Computed values

Compound	Space group	Theory	Result
CsAg2Ca2F7	I4/mmm	r²SCAN	cell volume V (Z = 2) 419.5 Å³
NiCuAl2	P-6m2	SOGGA11	cell volume V (Z = 1) 55.10 Å³
NiGe	P63/mmc	PET-OMat-S (machine-learned potential)	cell volume V (4 atoms) 56.59 Å³
Zr4AuAlN2	P-6m2	r²SCAN	cell volume V 131.7 Å³; number of atoms in the cell 8
MgWS4	P2/c	r2SCANh	cell volume V 245.1 Å³; number of atoms in the cell 12
Zr2CoN	Cmcm	r²SCAN	cell volume V 230.4 Å³; number of atoms in the cell 16; volume per atom 14.40 Å³
Rb2ZnMnCl6	Fm-3m	r2SCAN+U+rVV10	cell volume V 979.6 Å³; number of formula units Z 4; volume per atom 24.49 Å³
LuO2	Immm	WC	cell volume V 150.7 Å³; number of atoms in the cell 12
K2TlFe3O6	P1	r²SCAN	cell volume V 210.0 Å³; number of formula units Z 1
In2Ga5N7	R3m	r²SCAN	cell volume V (hexagonal axes) 529.1 Å³; number of atoms in the cell 42; volume per atom 12.60 Å³
Mg3PdIn3	P63/mmc	r²SCAN	cell volume V 297.6 Å³; number of formula units Z 2; volume per atom 21.26 Å³
Co8Cu	I4/mmm	GGA-PBEsol	cell volume V 188.9 Å³; number of formula units Z 2